According to r2SCAN, Y6Ag2In [Immm] has a Fermi-level density of states of 0.91 per eV per atom.
At the r2SCAN level, BaAu5Ge2 [Immm, no. 71] shows a Fermi-level density of states of 0.30 per eV per atom.
According to r2SCAN, Hf8Si [I4/mmm, no. 139] has a Fermi-level density of states of 0.92 per eV per atom.
According to r2SCAN, ZrPo [P6_3/mmc, no. 194] has a Fermi-level density of states of 0.33 per eV per atom.
According to r2SCAN+rVV10, In4SnTe5 [I4/mmm, no. 139] has a Fermi-level density of states of 0.50 per eV per atom.
At the r2SCAN level, L21 Ru2NbAl shows a Fermi-level density of states of 0.035 per eV per atom.
According to r2SCAN, Sr2Rh2Al3 [C2/m, no. 12] has a Fermi-level density of states of 0.41 per eV per atom.
According to r2SCAN, BaLaNi2P2 [P-3m1] has a Fermi-level density of states of 0.35 per eV per atom.
At the r2SCAN level, PdCu3Zn4 [I4/mmm] shows a Fermi-level density of states of 0.24 per eV per atom.
At the r2SCAN level, BaRuN3 [Cmcm] shows a Fermi-level density of states of 0.30 per eV per atom.
At the r2SCAN level, Ca2ScPd5Zn2 [P4/mbm, no. 127] shows a Fermi-level density of states of 0.36 per eV per atom.
According to r2SCAN+U, LiCu2MnCl6 [C2/c, no. 15] has a Fermi-level density of states of 0.19 per eV per atom.
According to r2SCAN, Ba6Sr12Ca [R-3, no. 148] has a Fermi-level density of states of 0.92 per eV per atom.
At the r2SCAN+U level, CaCo(PO4)2 [C2/m, no. 12] shows a Fermi-level density of states of 0.25 per eV per atom.
According to r2SCAN, TaV5S2 [Immm] has a Fermi-level density of states of 0.72 per eV per atom.
At the r2SCAN level, Ag4In5 [C2/m, no. 12] shows a Fermi-level density of states of 0.34 per eV per atom.
At the r2SCAN level, Sr2PtIrN2 [Pmmm] shows a Fermi-level density of states of 0.28 per eV per atom.
At the r2SCAN level, Y6PtAu5 [Immm, no. 71] shows a Fermi-level density of states of 0.55 per eV per atom.
According to r2SCAN, BaMo2H8 [Cm, no. 8] has a Fermi-level density of states of 0.019 per eV per atom.
At the r2SCAN+rVV10 level, Sr2AgBi2 [C2/m, no. 12] shows a Fermi-level density of states of 0.14 per eV per atom.
At the r2SCAN level, Hf2ZrPdCu2Al3 [Amm2, no. 38] shows a Fermi-level density of states of 0.39 per eV per atom.
At the r2SCAN level, ErAu3Al7 [R-3c, no. 167] shows a Fermi-level density of states of 0.18 per eV per atom.
According to r2SCAN, NiRuAs4 [P2/m, no. 10] has a Fermi-level density of states of 0.31 per eV per atom.
At the r2SCAN level, Ni3SnTe5 [P2/m, no. 10] shows a Fermi-level density of states of 0.55 per eV per atom.
According to r2SCAN, BaMg2Ga [Cmcm] has a Fermi-level density of states of 0.58 per eV per atom.
According to r2SCAN, YSc2Sn [Cmcm] has a Fermi-level density of states of 0.65 per eV per atom.
At the r2SCAN level, Y3Co2Ga [P4/mmm, no. 123] shows a Fermi-level density of states of 0.42 per eV per atom.
At the r2SCAN level, CrFe4Ga [Imma, no. 74] shows a Fermi-level density of states of 0.61 per eV per atom.
At the r2SCAN level, LaPt3B [P4mm, no. 99] shows a Fermi-level density of states of 0.11 per eV per atom.
At the r2SCAN level, SrAg2In2 [Pnma] shows a Fermi-level density of states of 0.50 per eV per atom.
According to r2SCAN, La2Pd3AgAs4 [P-4m2, no. 115] has a Fermi-level density of states of 0.33 per eV per atom.
At the r2SCAN+rVV10 level, La4Sb2PTe [P2/m, no. 10] shows a Fermi-level density of states of 0.28 per eV per atom.